{"formula": "C13H10N2O4", "sg": "P2_1, No. 4", "xc": "r²SCAN+rVV10", "N 2p orbital occupancy per atom": 2.8, "occupied N 2p band centre relative to the VBM [eV]": -6.61}
{"formula": "TaN(110) contact to 1L WSSe (S side down)", "xc": "r²SCAN+rVV10 with HSE06 band edges", "remark": "this method failed a lab check: a barrier's change between two contacts, against spectra", "Schottky barrier Φn [eV]": 0.409, "Schottky barrier Φp [eV]": 1.521}
{"formula": "Zr2CoPt", "sg": "Amm2, No. 38", "xc": "DFT (r2SCAN)", "distance between the nearest zirconium and cobalt atoms [angstrom]": 2.64, "distance between the nearest cobalt and platinum atoms [angstrom]": 2.77}
{"formula": "Ga2TeS2", "sg": "Cc, No. 9", "xc": "r²SCAN+rVV10 shifted to the HSE06 gap", "principal refractive index at 589 nm (18° from a)": 2.78, "refractive index n along [010] at λ = 589 nm": 2.81, "n (λ = 589 nm, E at 47° to c)": 2.86}